Calculations on Rb$_{2}$CeNpN$_{4}$ (P2/m, #10) with DFT (r2SCAN) yield an E above hull of 0.0 meV atom⁻¹, a crystal binding energy relative to isolated atoms of 4.65 eV/atom, a mass density of 6.85 g cm⁻³ and a heat of formation with spin-orbit effects included of -1.054 eV/atom.